Compound & Space group & Functional & Result \\
\hline
LaLu$_3$S$_6$ & No. 11 & r²SCAN shifted to the HSE06 gap & refractive index at 589 nm (at 9° from a) 2.66; refractive index at 589 nm (along b) 2.69; refractive index at 589 nm (nearly perpendicular to the ab plane) 2.69 \\
Pb$_2$SnAs$_2$S$_6$ & No. 147 & r²SCAN shifted to the HSE06 gap+SOC & refractive index at 589 nm (across c) 3.18; refractive index at 589 nm (along c) 3.36 \\